First-principles data

Q: What does r2SCAN+rVV10 give for potassium amide (P2$_1$/m)?
A: The EFG tensor eigenvalue V$_{zz}$ for K is 0.17 ×10²¹ V/m², the EFG asymmetry parameter η at the K site is 0.99, the magnitude of C$_Q$(K) is 0.248 MHz, the frequency of the uppermost K NQR line is 0.143 MHz, the EFG tensor eigenvalue V$_{zz}$ for N is -7.73 ×10²¹ V/m² and the EFG asymmetry parameter η at the N site is 0.76.

Task: estimate the r²SCAN result for HfZr3Ni2 (Fmm2).
Answer: EFG tensor eigenvalue V$_{zz}$ for Hf -14.4 ×10²¹ V/m², EFG asymmetry parameter η at the Hf site 0.23, magnitude of C$_Q$(Hf) 1176 MHz, frequency of the uppermost Hf NQR line 251 MHz, EFG tensor eigenvalue V$_{zz}$ for Ni -1.33 ×10²¹ V/m² and EFG asymmetry parameter η at the Ni site 0.89